First-principles data

CoPu₂ (P-62m) | r2SCAN (remark: doubtful: it relaxed to a cell whose proportions differ from the given one's by over 8%) | unit cell volume (9 atoms): 197.9 Å³ | volume per atom: 21.99 Å³
F₆SiV (Fm-3m) | r2SCAN | volume of the conventional unit cell (32 atoms): 425.0 Å³